First-principles data

At the r²SCAN + spin-orbit coupling level, hole carriers in In<sub>2</sub>BaP<sub>2</sub> (P2<sub>1</sub>/m) (remark: The undoped crystal's own electrons and holes change the coefficient by 10 μV/K or more up to 10¹⁹ per cm³ at 900 K, and the second set's often at heavier doping and lower temperature too. Those values hang on the gap, and on giving electrons and holes the same relaxation time. r2SCAN usually makes a gap too narrow. HSE06 gives these bands a gap of 0.96 eV) shows a (S²σ/τ)_max at T = 300 K subject to abs(S) ≥ 100 μV/K of 4.9 ×10¹⁰ W/(m K² s). At the r²SCAN + spin-orbit coupling level, hole carriers in NaGe<sub>3</sub>P<sub>3</sub> (Pmc2<sub>1</sub>) shows a thermoelectric power (TEP) at 900 K with doping of 1e+18 per cubic centimetre of 706 μV K⁻¹, a thermoelectric power (TEP) at 900 K with doping of 1e+19 per cubic centimetre of 510 μV K⁻¹, a thermoelectric power (TEP) at 900 K with doping of 1e+20 per cubic centimetre of 312 μV K⁻¹ and a thermoelectric power (TEP) at 900 K with doping of 1e+21 per cubic centimetre of 120 μV K⁻¹.